At the r2SCAN level, tetragonal barium molybdate (+2.4% axial strain along [100] at fixed cross-section) shows a min. optical phonon freq. at Γ (imag. as negative) of 78.37 1/cm, an ε_∞ (isotropic average) of 3.323 and an orientationally averaged refractive index in the long-wavelength limit of 1.823.
According to PBEsol, tetragonal AgCd2AlTe4 (space group I-42m) has a min. optical phonon freq. at Γ (imag. as negative) of 32.90 1/cm.
At the HSE06 level, monoclinic ZrSiP2 (space group Pm) shows a min. optical phonon freq. at Γ (imag. as negative) of 129.8 1/cm.
According to PBEsol, tetragonal V2CuGa (space group P4/mmm) has a min. optical phonon freq. at Γ (imag. as negative) of 184.7 1/cm, an ab-plane electron-phonon resistivity at 300 K of 14.22 μΩ·cm, a phonon-limited resistivity along the c axis at 300 K of 35.44 μΩ·cm, a dimensionless electron–phonon coupling λ_el-ph of 0.401 and an electron mean free path at 300 K of 5.101 nm.
According to PET-OMat-S (machine-learned potential), Sc2Zr2CoNiZn2 (space group I4mm) has a min. optical phonon freq. at Γ (imag. as negative) of 77.89 1/cm.
At the rVV10 level, monoclinic Ge2TeSe6 (space group C2/m) (lattice parameters set to Sn2TeSe6 values) shows a min. optical phonon freq. at Γ (imag. as negative) of 40.28 1/cm.
According to PBEsol, tetragonal KAlS2 (space group I-42d) (lattice parameters set to KAlSe2 values) has a min. optical phonon freq. at Γ (imag. as negative) of 31.53 1/cm, an ε_∞ (isotropic average) of 3.973, an orientationally averaged refractive index in the long-wavelength limit of 1.993 and a refractive index difference n_e − n_o of -0.066.
At the HSE06 level, cubic Ba2LuPO6 (space group Fm-3m) shows a min. optical phonon freq. at Γ (imag. as negative) of 137.8 1/cm.